* cubic CaSiO3 perovskite [Pm-3m]: MACE-MPA-0 (machine-learned potential) cell volume V (5 atoms) 46.76 Å³